First-principles data

DFT-r2SCAN run on Mg2RuAl3 [P63/mmc] finished: real part ε1 of the complex permittivity for 633 nm light = 1.1, ε2 at 633 nm = 20
DFT-r2SCAN run on SnP [P4/mmm] finished: real part ε1 of the complex permittivity for 633 nm light = 7.6, ε2 at 633 nm = 44
DFT-r2SCAN run on Ga₂Sr₂BaSi₂ [Immm] finished: real part ε1 of the complex permittivity for 633 nm light = 11, ε2 at 633 nm = 12
DFT-r2SCAN run on Zn₁₂Cu₅Zr₂ [R3̄m] finished: real part ε1 of the complex permittivity for 633 nm light = -6.5, ε2 at 633 nm = 15
DFT-r2SCAN run on SnSc [Pnma] finished: real part ε1 of the complex permittivity for 633 nm light = 5.5, ε2 at 633 nm = 17
DFT-r2SCAN run on Zn₁₁Yb₃ [Immm] finished: real part ε1 of the complex permittivity for 633 nm light = -15, ε2 at 633 nm = 21
DFT-r2SCAN run on Pd₂Ba₂Si [Fdd2] finished: real part ε1 of the complex permittivity for 633 nm light = -5.4, ε2 at 633 nm = 18
DFT-r2SCAN run on TiFe2Pt [P4/mmm] finished: real part ε1 of the complex permittivity for 633 nm light = 6.1, ε2 at 633 nm = 39
DFT-r2SCAN run on La12Ni6Sn [Im-3] finished: real part ε1 of the complex permittivity for 633 nm light = -3.5, ε2 at 633 nm = 17
DFT-r2SCAN run on Pt₃CaAs [P4/nmm] finished: real part ε1 of the complex permittivity for 633 nm light = -0.86, ε2 at 633 nm = 24
DFT-r2SCAN run on In₅ZnCa [P4/mmm] finished: real part ε1 of the complex permittivity for 633 nm light = -23, ε2 at 633 nm = 18
DFT-r2SCAN run on Mg₆BaGe₂ [P4/mmm] finished: real part ε1 of the complex permittivity for 633 nm light = -10, ε2 at 633 nm = 29